{"compound": "Mg2 Rh1 (10-10) surface", "space_group": "P-62m", "system": "film 19.4 angstroms in thickness", "method": "rev-vdW-DF2", "work function [eV]": 3.92}
{"compound": "η-carbide-type W3Fe3N (110) surface", "system": "outermost layer Fe, subsurface W2Fe3N", "method": "r2SCAN", "work function [eV]": 4.04}
{"compound": "Al2Ti5N3", "space_group": "R-3m", "system": "(0001) surface, ending in Al over Ti, N and Ti", "method": "r2SCAN", "work function [eV]": 4.01}
{"compound": "ErPtSb", "space_group": "F-43m", "system": "(311) surface, ending in half a plane of Er over Sb", "method": "r2SCAN", "work function [eV]": 3.20}
{"compound": "NbPdZn2", "space_group": "P4/mmm", "system": "(110) surface, 6.1 Å film", "method": "HSE06", "work function [eV]": 4.37}
{"compound": "C14 MoBe2 (10-10) surface", "system": "outermost layer half a plane of Be, subsurface 2 Be and Mo2Be", "method": "r2SCAN", "work function [eV]": 4.71}
{"compound": "ScNi4P2", "space_group": "R-3m", "system": "(01-18) surface, no spin", "method": "r2SCAN", "work function [eV]": 3.98}
{"compound": "B10 C10 Li14 Pt5 (0001) surface", "space_group": "R-3m", "method": "r2SCAN+D4", "work function [eV]": 6.26}